Computed values

Crystal	Space group	Functional	Remark	Magnetic moment [μB per formula unit]
BaBiAuO2	Cmcm, orthorhombic	r²SCAN+rVV10	-	0.00
LiSc(CN2)2	C2/m, monoclinic	r²SCAN+D4	-	0.00
KCoSe2	C2/c, monoclinic	PBEsol	not the ground state; doubtful	0.00
Ru2Rh4Pt3B	C2/m, monoclinic	r2SCAN	-	0.00